When Bi2Ti4P in I4/mcm is calculated with r²SCAN, the conventional cell volume is 532.8 Å³ and the number of formula units Z is 4.